DFT results

Ni₂RhLu₃ in P4/mmm / r²SCAN / ρ: 11.52 g/cm3 / average nearest-neighbor distance: 2.847 Å / a: 3.285 Å / c-axis length: 9.949 Å / mean radius of the first coordination shell around the lutetium site: 3.004 Å
Li4PdPuO6 in C2 / r²SCAN / ρ: 6.48 g/cm3
Sn₂Sb₂Te₅ in P3̄m1 / r²SCAN+rVV10 / ρ: 6.30 g/cm3 / E_hull (compound itself excluded from the hull): 17 meV/atom / cohesion energy: 2.94 eV/atom / N(E_F): 0.07 per eV per atom
LuLaS₃ in Pnma / HSE06 / ρ: 5.572 g/cm3 / average nearest-neighbor distance: 2.691 Å / a: 7.335 Å / lattice constant b: 9.902 Å / c-axis length: 6.731 Å / mean radius of the first coordination shell around the sulfur site: 2.752 Å
La2Te5 in Cmcm / r²SCAN+rVV10 / ρ: 6.75 g/cm3 / E_hull (compound itself excluded from the hull): 1 meV/atom / cohesion energy: 4.39 eV/atom / N(E_F): 0.18 per eV per atom
Zn₃RuSc₂ in P6₃/mmc / r²SCAN / ρ: 6.62 g/cm3 / E_hull (compound itself excluded from the hull): 36 meV/atom / cohesion energy: 3.56 eV/atom / N(E_F): 0.69 per eV per atom
Ga2SiTe5 in P42/m / r²SCAN+rVV10 / ρ: 5.25 g/cm3 / E_hull (compound itself excluded from the hull): 24 meV/atom / cohesion energy: 3.17 eV/atom
FeMnGe₂ in P2₁ / r²SCAN / ρ: 7.81 g/cm3 / E_hull (compound itself excluded from the hull): 135 meV/atom / cohesion energy: 3.90 eV/atom / N(E_F): 0.46 per eV per atom